Task: estimate the r²SCAN result for the gallium chromium selenide GaCrSe3 (#62) (at 300 K).
Answer: cubic-to-harmonic force ratio in percent at classical thermal displacements 17, four-phonon share of heat-carrying phonon scattering in per cent 5 and coherence contribution to lattice thermal conductivity in percent 1

Q: What does r²SCAN give for Sr2Cu2ZrSe5 (C2/m) (at 300 K)?
A: The cubic-to-harmonic force ratio in percent at classical thermal displacements is 23, the four-phonon share of heat-carrying phonon scattering in per cent is 16 and the coherence contribution to lattice thermal conductivity in percent is 19.

Q: What does r²SCAN give for Ba3In(BO3)3 (#148) (at 600 K)?
A: The cubic-to-harmonic force ratio in percent at classical thermal displacements is 19, the four-phonon share of heat-carrying phonon scattering in per cent is 10 and the coherence contribution to lattice thermal conductivity in percent is 30.

Q: What does r2SCAN+U give for CaFeO2Cl (C2/m) (at 300 K)?
A: The cubic-to-harmonic force ratio in percent at classical thermal displacements is 18, the four-phonon share of heat-carrying phonon scattering in per cent is 10 and the coherence contribution to lattice thermal conductivity in percent is 6.